Simulation summary

| Crystal | Symmetry | Theory | Result |
|---|---|---|---|
| 2H-VSe2 | P63/mmc, hexagonal | r2SCAN + SOC | orbital moments (spins along c, V) -0.009 μB; orbital moments (spins along c, Se) 0.002 μB; orbital moments (spins along a, V) 0.004 μB; orbital moments (spins along a, Se) 0.003 μB |
| ScMnNiP2 | I-4m2, tetragonal | r2SCAN + SOC | orbital moments (spins along c, Ni) 0.011 μB; orbital moments (spins along a, Ni) 0.003 μB |